Simulation summary

| compound | symmetry | system | method | result |
|---|---|---|---|---|
| La8RuAg2 | C2/m | - | r2SCAN meta-GGA | unscreened Drude plasma energy 2.42 eV; lowest of the three principal unscreened plasma energies 2.03 eV; lowest plasmon energy ħω_pl 10.48 eV; −ε1/ε2 at 633 nm 0.42; solar absorptance at zero transmittance 35 %; daylight transmission at 10 nm thickness 25 % |
| monoclinic intermetallic Mg8NiIr2 | C2/m | - | r2SCAN meta-GGA | nearest-neighbour Mg–Ni distance 2.57 Å; nearest-neighbour Mg–Ir distance 2.68 Å; nearest-neighbour Mg–Mg distance 2.81 Å |
| MgScAu4Zn2 | R-3m | R-3m order with 50% unlike pairs | GGA-PBEsol | theoretical band gap Eg 0.00 eV |
| Mg3Sb2 | Ia-3 | - | r2SCAN + SOC | valence-band spin splitting 0.00 meV; VB spin-splitting coefficient α 0.00 eV Å; conduction band spin-splitting energy 0.00 meV; spin-splitting coefficient αCB 0.00 eV Å |